Calculated properties

1. ordered Cs0.75K0.25Se (Immm): r2SCAN+rVV10 shifted to the HSE06 gap calculated absorption onset relative to the band gap 0.47 eV, photon energy hν at the 10 per micron onset of direct absorption 4.66 eV, absorption coefficient at 589 nm from direct transitions 0.41 per μm, theoretical maximum power conversion efficiency of a 0.5 μm thick solar cell from direct absorption 12.8 %
2. Ag3F5 (C2/m): r2SCAN Ag 4d electron count per atom (filled states) 9.5, Ag 4d-band center vs. EF (occupied states) -2.40 eV, F 2p electron count per atom (filled states) 5.7, F 2p-band center vs. EF (occupied states) -4.11 eV
3. SbTe (P-3m1): r2SCAN+rVV10 pressure coefficient dω/dp of the highest optical phonon -0.7 cm-1/GPa, mode Grüneisen parameter γ of the highest optical phonon -0.12, lowest Grüneisen parameter among modes from 50 cm-1 upward -0.12, B 29 GPa
4. Fe2GeO4 (I41/a): r2SCAN+U B0 186 GPa; vs measured: Fe2GeO4 (Fd-3m): bulk modulus 196 GPa
5. SrRuN3 (P2/m): r2SCAN formation energy from the elements -0.34 eV per atom
6. beta-Si3N4 (P63/m), Al on Si's site next to Hf on Si's site: r2SCAN binding energy Eb for (Al_Si–Hf_Si)[0] formed from Al_Si[0] + Hf_Si[0] (> 0 is attractive) 0.03 eV, binding energy Eb for (Al_Si–Hf_Si)[-1] formed from Al_Si[-1] + Hf_Si[0] (> 0 is attractive) -0.03 eV
7. Ac2GeAt2 (R-3m): r2SCAN+rVV10 me* (∥ ab) 0.32 m_0
8. Mg2TeSe (R3m): Boltzmann equation in r2SCAN Wigner coherence term as a fraction of the total lattice thermal conductivity at 300 K (r2SCAN, Boltzmann transport) 0.45 %, max/min LTC anisotropy at 300 K (DFT-r2SCAN + BTE) 1.25, smallest eigenvalue of the κL tensor at 300 K (r2SCAN-BTE) 11.32 W/m-K, mode-averaged phonon linewidth normalized by frequency at 300 K with the r2SCAN meta-GGA 0.8 %, average κL at 300 K (BTE, r2SCAN) 13.19 W/m-K